Calculated properties

Within HSE06, a (100) surface slab of La3GeN (approximately 10 Å thick, indexed in the ordered unit cell, with Lu on the outermost La sites) is found to have an average DOS within approximately ±0.2 eV of the Fermi level of 0.494 states/eV per atom. Hf2VWC4 in C2/m (on the lattice of Hf2NbWC4) was studied in LAK, where its average DOS within approximately ±0.2 eV of the Fermi level equals 0.369 states/eV per atom. Within r2SCAN, Ta2AgGa5 in P4/mmm (with the lattice vectors of Ta2AgAl5) is found to have an average DOS within approximately ±0.2 eV of the Fermi level of 0.439 states/eV per atom. NbW7 in P4/mmm (uniaxial strain ∥ [110]: +3.6%) was studied in r2SCAN+SOC, where its average DOS within approximately ±0.2 eV of the Fermi level equals 0.347 states/eV per atom, its energy relative to the unstrained structure equals 24.80 meV atom⁻¹ and its stress along the uniaxial loading direction (positive for tension) equals 13.23 GPa. Within r2SCAN-L, TiIn2AlO6 in R3 ((0001)-plane biaxial strain: +2%, cell clamped out of plane) is found to have an average DOS within approximately ±0.2 eV of the Fermi level of 0.450 states/eV per atom, a spin polarization near EF of 93.00 % and a largest local magnetic moment (spin contribution) of 0.747 Bohr magnetons. Within PBEsol, MoNi2Al in P6_3/mmc is found to have an average DOS within approximately ±0.2 eV of the Fermi level of 0.912 states/eV per atom, a VRH shear modulus G of 92.53 GPa, a polycrystalline Young's modulus (Hill) of 242.4 GPa, an elastic stiffness coefficient c11 of 332.2 GPa, an elastic stiffness coefficient c12 of 152.7 GPa and an elastic stiffness coefficient c13 of 135.4 GPa. CoPdNi (100) in C2/m (5.3 Å slab) was studied in PBEsol, where its average DOS within approximately ±0.2 eV of the Fermi level equals 1.140 states/eV per atom, its spin polarization near EF equals -69.30 % and its largest local magnetic moment (spin contribution) equals 1.893 Bohr magnetons. Within PBEsol, RbAgBr3 in I4/m (uniaxial strain ∥ [100]: +3%) is found to have an average DOS within approximately ±0.2 eV of the Fermi level of 0.214 states/eV per atom, an energy relative to the unstrained structure of 0.384 meV atom⁻¹ and a stress along the uniaxial loading direction (positive for tension) of 0.343 GPa.